compound & symmetry & system & functional & remark & substitution energy [eV] \\
\hline
La$_{6}$GeTe$_{5}$ & C2/m, no. 12 & Se-on-Te substitution (Se$_{Te}$) (site 3 of 3), 1 in 15 & HSE06 & - & -0.54 \\
Cs$_{4}$AuHCl$_{2}$ & P2/m, no. 10 & I-on-Cl substitution (I$_{Cl}$) (site 1 of 2), 1 in 8 & MS-PBEl & doubtful: it includes the strain energy of another functional's geometry & 0.71 \\